AlB3NAs3 [Pm, No. 6]; DFT-PBEsol; atomic volume 13.8 Å³/atom
CoAlAm3S7 [P63, No. 173]; DFT-r2SCAN; ΔH_f -1.59 eV per atom
P-31m Ta2N(11-2-1) covered by R-3m PdCoO2(0001), coincidence cell 2; r²SCAN+rVV10; separation work 5.46 J/m²; closest atomic contact across the interface 2.47 Å; contact potential 0.210 eV
TaMo3Se7Te [P3m1, No. 156]; rVV10; lowest optical-branch frequency at the BZ center (negative for an imaginary mode) 14.66 1/cm